r²SCAN gives CaGaO(BO3) [Ccc2] a hole polaron level depth (ε_pol − E_VBM) of 2.38 eV and an EST(h⁺) of 1.029 eV.